Computed values

compound	space group	case	method	remark	result
Tl3VSe4	I-43m, No. 217	-	r2SCAN+rVV10	-	compression modulus 28 GPa
Mo3Ir	Pm-3n, No. 223	+2% [111] uniaxial strain, lateral dimensions fixed	r²SCAN	without LO-TO splitting	highest phonon wavenumber at q = 0 (without LO–TO splitting) 253 cm^-1
MgSn3Te4	P4/mmm	-	r2SCAN+rVV10	-	localised surface plasmon Q factor (−ε1/ε2) for 633 nm light 0.36; opaque-surface solar absorptance α_sol 37 %; T_vis of a 10 nm film 19 %; hyperbolic bandwidth 0.00 eV; average interband ε₂ between 800 and 2500 nm 30
Ni2AuGa2	P4/mbm	-	r²SCAN	-	3d-projected electron count per Ni site in the occupied bands 8.9; centroid of the occupied Ni 3d PDOS (EF = 0) -1.98 eV; 5d-projected electron count per Au site in the occupied bands 9.6; centroid of the occupied Au 5d PDOS (EF = 0) -4.97 eV; 4s-projected electron count per Ga site in the occupied bands 1.2; centroid of the occupied Ga 4s PDOS (EF = 0) -7.36 eV
CrZrNbO6	P42nm, No. 102	-	r2SCAN+U shifted to the HSE06 gap	-	RI (long-wavelength limit) 2.22; electronic dielectric constant 4.93; refractive index at 589 nm 2.29; long-wavelength refractive-index anisotropy 0.121; birefringence at 589 nm 0.128; V-number 24
HfTe2(0001) (P-3m1)/WP2(010) (Cmc21)	-	-	r2SCAN+rVV10	-	interfacial work of separation 0.319 J m-2; minimum atom–atom distance between film and substrate 3.19 Å; work function of the film minus that of the substrate -0.174 eV
Si(111) with a NiSi overlayer, with interfacial Sb	-	-	r²SCAN	-	interface energy E_int 1.25 J m-2
BaSmCuS3	Cmcm	-	r²SCAN	-	mean longitudinal optical phonon energy 30 meV